DFT results

| Crystal | Symmetry | System | Theory | Remark | Result |
|---|---|---|---|---|---|
| AgAu3Sn2 | Cmcm | - | r2SCAN | - | calculated band gap Eg 0.00 eV |
| In2Mg4PtRh | P-6m2 | - | r2SCAN | - | unscreened free-electron (Drude) plasma energy 5.68 eV; minimum unscreened ħω_p over polarizations 4.43 eV; lowest plasmon energy ħω_pl 12.98 eV; negative of the ratio of the real to the imaginary part of the permittivity at 633 nm 0.13; solar absorptance of an opaque sample 37 %; T_vis of a 10 nm film 31 % |
| Al2Cs3F6H3 | P6_3/mmc | - | r²SCAN+rVV10 | - | theoretical density 3.76 g cm⁻³; ΔE vs. competing phases 13 meV atom⁻¹ |
| As3Be2PSn2 | C2 | -1.5% (001) biaxial strain | r2SCAN | - | volume per atom 21.2 Å^3/atom |
| AsHgSb | P3m1 | - | HSE06+D3(BJ) | doubtful: it includes the strain energy of another functional's geometry | energy difference ΔE with respect to the R3m phase -35.55 meV atom⁻¹ |
| La3ScSe6 | Cmc2_1 | - | r²SCAN+rVV10 | - | volume per atom 30.0 Å^3/atom |
| Br16Ir3Sc12 | P-1 | - | r²SCAN+rVV10 | - | Sc 3d PDOS at EF (states/eV/Sc atom) 0.53; Ir 5d PDOS at EF (states/eV/Ir atom) 0.013; Br 4p PDOS at EF (states/eV/Br atom) 0.043 |
| Ni2ScSn | P6_3/mmc | - | r2SCAN | - | Im ε_inter at ħω = 0.5 eV 30; Im ε_inter at ħω = 0.75 eV 25; Im ε_inter at ħω = 1 eV 36; Im ε_inter at ħω = 1.25 eV 25; Im ε_inter at ħω = 1.5 eV 16; Im ε_inter at ħω = 2 eV 14 |